Calculated properties

r2SCAN+D3(BJ) run on MgBiSbF8 (Cm, #8) finished: volume per atom = 14.0 Å³ per atom
r²SCAN run on Pd5Al6 (Immm, #71) finished: G = 62 GPa, elastic modulus = 163 GPa